We ran PET-OMAD-S (machine-learned potential) on Li₃Ba (space group Fm3̄m, cubic) and found that its unit cell volume (16 atoms) is 508.4 Å³.
When Y₂NBr₂ (space group R3̄m, rhombohedral) is calculated with rev-vdW-DF2, the unit cell volume (hexagonal axes, 15 atoms) is 333.8 Å³.
We ran r2SCAN on Sr₂HFBr₂ (space group P4̄m2, tetragonal) and found that its unit cell volume (6 atoms) is 131.1 Å³.
When CuTiSb (space group P6₃/mmc, hexagonal) is calculated with r2SCAN, the unit cell volume (6 atoms) is 101.3 Å³.
We ran PBEsol on AgMnO2 (space group R-3m) and found that its unit cell volume (hexagonal axes, Z = 3) is 134.5 Å³ and its volume per atom is 11.21 Å³.
When SiBr₂Cl₂ (silicon dibromide dichloride) (space group P2₁/c, monoclinic) is calculated with r²SCAN+rVV10, the unit cell volume (20 atoms) is 611.0 Å³.
When Ti₅Ge (space group P6̄2m, hexagonal) is calculated with MACE-MPA-0 (machine-learned potential), the unit cell volume is 98.32 Å³ and the number of formula units Z is 1.
We ran r²SCAN+rVV10 on WSeS (tungsten sulfide selenide) (space group P31m, trigonal) and found that its unit cell volume is 182.2 Å³ and its number of atoms in the cell is 9.
When AgSbSe₂ (silver antimony diselenide) (space group Pnma, orthorhombic) is calculated with r²SCAN+rVV10, the unit cell volume (16 atoms) is 422.4 Å³ and the volume per atom is 26.40 Å³.
When AuLa₂P₂O (space group C2/m, monoclinic) is calculated with MACE-MPA-0 (machine-learned potential), the unit cell volume (Z = 4) is 505.4 Å³.
We ran r2SCAN on KMnCl₃ (potassium manganese trichloride) (space group P4/mbm, tetragonal) (remark: not the ground state) and found that its unit cell volume (Z = 2) is 247.5 Å³.
When V2AlC MAX phase (space group P63/mmc) is calculated with PBEsol, the unit cell volume (Z = 2) is 93.59 Å³.
We ran r2SCAN on scheelite-type CaMoO4 (space group I41/a) and found that its unit cell volume is 312.4 Å³ and its number of atoms in the cell is 24.
We ran PET-OMat-S (machine-learned potential) on VSi₇C₈ (space group P3m1, trigonal) and found that its unit cell volume (Z = 1) is 170.0 Å³ and its volume per atom is 10.63 Å³.
We ran SCAN on BaSe₃ (barium triselenide) (space group P4̄2₁m, tetragonal) and found that its unit cell volume is 231.8 Å³, its number of formula units Z is 2 and its volume per atom is 28.98 Å³.
We ran r2SCAN on Hf₃CSb (space group Cmcm, orthorhombic) and found that its unit cell volume is 359.6 Å³ and its number of formula units Z is 4.
When Rb4HCl3 (space group P4/mmm) is calculated with PBEsol, the unit cell volume is 268.5 Å³ and the number of atoms in the cell is 8.
We ran PBE on AlCu₂Ag (space group F4̄3m, cubic) and found that its unit cell volume (16 atoms) is 224.4 Å³ and its volume per atom is 14.03 Å³.
We ran r2SCAN on Co₄Sr₁₀N₉ (space group P4/n, tetragonal) and found that its unit cell volume is 930.6 Å³, its number of formula units Z is 2 and its volume per atom is 20.23 Å³.
When Cu₄SrP₂ (space group R3̄m, rhombohedral) is calculated with r²SCAN+rVV10, the unit cell volume (hexagonal axes) is 324.0 Å³ and the number of formula units Z is 3.
We ran WC on MgCaC₂N₄ (space group R3̄m, rhombohedral) and found that its unit cell volume (hexagonal axes) is 304.9 Å³, its number of atoms in the cell is 24 and its volume per atom is 12.70 Å³.
We ran PBEsol on NiIn₂S₄ (nickel thioindate) (space group Fd3̄m, cubic) (remark: not the ground state) and found that its unit cell volume is 1116 Å³ and its number of atoms in the cell is 56.
When YBe2Al2 (space group Imma) is calculated with r2SCAN, the unit cell volume is 313.2 Å³, the number of formula units Z is 4 and the volume per atom is 15.66 Å³.
We ran r2SCAN on Rh₃Mg₂Ge (space group Cmmm, orthorhombic) and found that its unit cell volume (24 atoms) is 341.3 Å³.